Calculated properties

ScNbPd₂Sn₂ intermetallic in R3m, no. 160 by HSE06 => calculated least direct gap 1.44 eV
SrIr₃Ga₂ intermetallic in P6/mmm, no. 191, +1.12% shear strain between [1-100] and [11-20] by LDA (remark: doubtful) => density of states within about 0.2 eV of the Fermi level 0.540 states/eV per atom
Ga₄AlP₂As₃ in R3m, no. 160, +3% biaxial strain in the (0001) plane, other dimensions held by r2SCAN => lowest optical phonon at the zone centre (negative if imaginary) 49.14 cm⁻¹
thallium bismuth tin sulfide TlBiSnS₃ in P2₁/m, no. 11 by HSE06 => calculated band gap 1.19 eV